Simulation summary

Q: What does r2SCAN give for orthorhombic Ca3Ga2P4 [Pnnm, orthorhombic] (T = 300 K)?
A: The median free path (heat carriers) is 40 nm, the median speed (heat carriers) is 3.1 km/s and the median lifetime (heat carriers) is 9.7 ps.

Task: estimate the r2SCAN+rVV10 result for orthorhombic ordered BaTe0.2Se0.8 [Immm, orthorhombic] (T = 600 K).
Answer: median free path (heat carriers) 14 nm, median speed (heat carriers) 1.7 km/s and median lifetime (heat carriers) 8.2 ps

Q: What does r2SCAN+rVV10 give for orthorhombic HgBeTe2 [Pmc21, orthorhombic] (T = 300 K)?
A: The median free path (heat carriers) is 49 nm, the median speed (heat carriers) is 1.6 km/s and the median lifetime (heat carriers) is 30 ps.

Q: What does r2SCAN give for monoclinic YAl7N8 [Cm, monoclinic] (T = 600 K)?
A: The median free path (heat carriers) is 34 nm, the median speed (heat carriers) is 4.4 km/s and the median lifetime (heat carriers) is 8.9 ps.

Task: estimate the r2SCAN result for half-Heusler HoPtSb (T = 600 K).
Answer: median free path (heat carriers) 14 nm, median speed (heat carriers) 1.8 km/s and median lifetime (heat carriers) 6.8 ps

Task: estimate the r2SCAN result for orthorhombic potassium metaplumbate (K2PbO3) [Pnma, orthorhombic] (T = 300 K).
Answer: median free path (heat carriers) 9.0 nm, median speed (heat carriers) 1.9 km/s and median lifetime (heat carriers) 4.6 ps

Q: What does r2SCAN give for rhombohedral YZnPO [R-3m, rhombohedral] (T = 600 K)?
A: The median free path (heat carriers) is 30 nm, the median speed (heat carriers) is 3.2 km/s and the median lifetime (heat carriers) is 8.5 ps.

Q: What does r2SCAN give for monoclinic ZnP2S6 [C2/c, monoclinic] (T = 600 K)?
A: The median free path (heat carriers) is 22 nm, the median speed (heat carriers) is 2.6 km/s and the median lifetime (heat carriers) is 8.2 ps.

Q: What does r2SCAN+rVV10 give for tetragonal BaMgSbF [P4/nmm, tetragonal] (T = 300 K)?
A: The median free path (heat carriers) is 25 nm, the median speed (heat carriers) is 2.0 km/s and the median lifetime (heat carriers) is 12 ps.

Task: estimate the r2SCAN+rVV10 result for rhombohedral Sc3In3HfSe8 [R-3m, rhombohedral] (T = 300 K).
Answer: median free path (heat carriers) 3.8 nm, median speed (heat carriers) 1.8 km/s and median lifetime (heat carriers) 2.8 ps

Task: estimate the r2SCAN+U result for orthorhombic ZnNiTiO4 [Imma, orthorhombic] (T = 600 K).
Answer: median free path (heat carriers) 31 nm, median speed (heat carriers) 3.6 km/s and median lifetime (heat carriers) 7.6 ps

Task: estimate the r2SCAN+U result for orthorhombic praseodymium orthochromite (T = 600 K).
Answer: median free path (heat carriers) 39 nm, median speed (heat carriers) 3.3 km/s and median lifetime (heat carriers) 9.5 ps